When Ga3Li4Si3O12Br sodalite is calculated with r2SCAN, the calculated band gap is 4.76 eV.